Calculated properties

Q: What does mBEEF give for hexagonal perovskite CsVCl₃ (remark: not the ground state)?
A: The net magnetic moment per f.u. is 3.0 Bohr magnetons.

Q: What does HSE06 hybrid DFT give for Ba2LaRuO6 [Fm-3m] (remark: not the ground state)?
A: The net moment per formula unit is 3.0 μB.

Task: estimate the r2SCAN meta-GGA result for tetragonal LaVO4 [I41/amd].
Answer: net moment per formula unit 0.00 μB

Task: estimate the r2SCAN meta-GGA result for Ga4Al3Ge14P7 [Pmm2].
Answer: total spin moment 0.00 μB per formula unit